{"compound": "Sn2Ge2Se3Te", "space_group": "P4/mmm", "method": "PBEsol", "unit cell volume [Å³]": 202.0, "number of atoms in the cell": 8}
{"compound": "InAl3P2Sb2", "space_group": "Cm", "method": "PBEsol", "cell volume V [Å³]": 409.1, "number of formula units Z": 2, "volume per atom [Å³]": 25.57}